Computed values

Ta26SmC27 (P-3m1, no. 164) was studied in r²SCAN, quasi-harmonic to first order, at constant pressure, with the electrons' part, if any, where its constant-pressure heat capacity Cp at 300 K computed with the r2SCAN functional equals 1031 J/(mol K). Within r²SCAN, quasi-harmonic to first order, at constant pressure, with the electrons' part, if any, InGd3O6 (R-3, no. 148) is found to have a constant-pressure heat capacity Cp at 300 K computed with the r2SCAN functional of 209 J/(mol K). Within r²SCAN+rVV10, quasi-harmonic to first order, at constant pressure, with the electrons' part, if any, RuTeSe (P2_13, no. 198) is found to have a constant-pressure heat capacity Cp at 300 K computed with the r2SCAN functional of 70.5 J/(mol K). Within r²SCAN, quasi-harmonic to first order, at constant pressure, with the electrons' part, if any, Pb3GeO5 (P2_1, no. 4) is found to have a constant-pressure heat capacity Cp at 300 K computed with the r2SCAN functional of 188.1 J/(mol K). phosphorus oxynitride (PON) (I4_1/a, no. 88) was studied in r²SCAN, quasi-harmonic to first order, at constant pressure, with the electrons' part, if any, where its constant-pressure heat capacity Cp at 300 K computed with the r2SCAN functional equals 41.7 J/(mol K). Within r²SCAN, quasi-harmonic to first order, at constant pressure, with the electrons' part, if any, VTiO3 (R3c, no. 161) is found to have a constant-pressure heat capacity Cp at 300 K computed with the r2SCAN functional of 96.0 J/(mol K). Within r²SCAN, quasi-harmonic to first order, at constant pressure, with the electrons' part, if any, Rb2Li2SiO4 (P-1) is found to have a constant-pressure heat capacity Cp at 300 K computed with the r2SCAN functional of 171.9 J/(mol K). Within r²SCAN+rVV10, quasi-harmonic to first order, at constant pressure, with the electrons' part, if any, Ta8W (I4/mmm) is found to have a constant-pressure heat capacity Cp at 300 K computed with the r2SCAN functional of 226.8 J/(mol K).